Calculated properties

V₃Si contact on CdSe (0001)
functional: r2SCAN meta-GGA
interface energy: 0.696 J/m²

Ca₂ZnSn (space group Fm-3m), elements: metals
functional: r2SCAN meta-GGA
energy of the cheapest swap of two unlike atoms: 1.03 eV

Hf₃Ga₂Al₂ (space group Immm)
functional: r2SCAN meta-GGA
resistivity times mean free path along worst axis: 51.1 ×10⁻¹⁶ Ω m²

V₅Rh₆Zn (space group Immm)
functional: r2SCAN meta-GGA
field gradient Vzz (Zn): 1.26 ×10²¹ V/m²
field gradient's asymmetry (Zn): 0.03
quadrupole coupling size (Zn): 3.72 MHz
highest NQR line (Zn): 1.12 MHz

CdZnTe₂ (space group Pmm2)
functional: HSE06 hybrid DFT
theoretical band gap: 1.73 eV

Ta2RuPt (space group I4/mmm)
functional: r2SCAN meta-GGA
nearest neighbours (Ta–Pt): 2.80 Å
nearest neighbours (Ta–Ru): 2.80 Å

Hg₂SnGeAs₃P (space group P1)
functional: r2SCAN meta-GGA
mean distance from As to its 4 nearest neighbours: 2.600 Å

TaMoS3Se (space group R3m), neutral Se vacancy, 24-atom cell, from the pure elements
functional: vdW-DF-C09
remark: doubtful: it includes the strain energy of another functional's geometry
defect formation energy: 3.23 eV

Fr₂MgTe₂ (space group Ibam)
functional: r2SCAN+rVV10 shifted to the HSE06 gap
onset of direct absorption at 1 per μm: 3.07 eV
theoretical onset above band gap: 0.39 eV
onset of direct absorption at 10 per μm: 3.75 eV
direct absorption at 589 nm: 0.00 per μm
efficiency of an ideal solar cell 0.5 μm thick by direct absorption: 3.3 %

Ni₁₅In₄Si (space group P4/mmm)
functional: r2SCAN meta-GGA
energy of formation: -0.11 eV per atom

SrCu₄Sn₁₂ (space group Im-3)
functional: r2SCAN meta-GGA
plasma frequency: 3.93 eV
rms Fermi velocity: 5.94 ×10⁵ m/s
resistivity times mean free path: 20.1 ×10⁻¹⁶ Ω m²

LiYSn₂ (space group I4/mmm)
functional: optB88-vdW
remark: doubtful: it includes the strain energy of another functional's geometry
energy of formation: -0.48 eV per atom

Na₂MgSiSe₄ (space group I-4)
functional: r2SCAN+rVV10
energy above hull: 32 meV/atom
cohesive energy: 3.55 eV/atom
density: 3.31 g/cm³

LiTlHgF₆ (space group P-31c)
functional: r2SCAN meta-GGA
energy of formation: -2.11 eV per atom

TcI₃Cl (space group C2/m)
functional: r2SCAN+rVV10
electrons per atom (filled shells, Tc 4d): 5.6
band centre from the valence band top (filled shells, Tc 4d): -3.06 eV
electrons per atom (filled shells, I 5p): 5.1
band centre from the valence band top (filled shells, I 5p): -2.27 eV
electrons per atom (filled shells, Cl 3p): 5.4
band centre from the valence band top (filled shells, Cl 3p): -2.64 eV

NbV₂O₇ (space group Pa-3)
functional: r2SCAN+U
remark: has imaginary modes; without LO-TO splitting
top optical phonon: 927 cm⁻¹

Hf₃Si₂ contact on In₂AsP (110)
functional: r2SCAN with HSE06 band edges
remark: this method failed a lab check: a barrier's change between two contacts on one III–V crystal; this method failed a lab check: a barrier's change between two nitrides or other such compounds on Si or Ge
electron barrier: 0.00 eV
hole barrier: 0.75 eV

CuSnF6 (space group P-1)
functional: r2SCAN meta-GGA
mean on site force constant (Cu): 222 N/m
mean on site force constant (Sn): 545 N/m
mean on site force constant (F): 136 N/m

GaSb/AlAs₁₋ₓSbₓ (x = 0.6875) heterojunction on a (001) In₀.₅₅Ga₀.₄₅As substrate
functional: HSE06 + spin-orbit coupling
electron barrier from the first layer into the second: -0.0225 eV
hole barrier from the first layer into the second: 0.704 eV
theoretical first layer's gap: 0.650 eV
theoretical second layer's gap: 1.33 eV

Rb₂RuI₂Cl₄ (space group C2/m)
functional: r2SCAN+rVV10
electron mass (at 16° from the normal to the ab plane): 0.90 m_e
electron mass (along b): 2.5 m_e

Ge₂AsP (space group Amm2)
functional: DFT (PBEsol)
volume: 18.8 Å³ per atom

SrTe (100) (Fm-3m)/4H SiC (11-20) stack
functional: r2SCAN+rVV10 with HSE06 band edges
valence offset (film less substrate): 0.953 eV
conduction offset (film less substrate): 0.00897 eV

C₁₆H₁₃Cl₂P (space group P-1)
functional: r2SCAN+rVV10 shifted to the HSE06 gap
onset of direct absorption at 10 per μm: 3.33 eV
direct absorption at 589 nm: 0.00 per μm
efficiency of an ideal solar cell 0.5 μm thick by direct absorption: 4.7 %

RbPtGe2 (space group Cmcm)
functional: r2SCAN meta-GGA
quadrupole coupling size (Ge): 11.7 MHz
highest NQR line (Ge): 1.92 MHz